Simulation summary

CsNa$_2$As in Pmmn, cadmium atom occupying a sodium lattice site, 1 of 16 replaced by r2SCAN meta-GGA (remark: doubtful) => lattice constant b 6.973 Å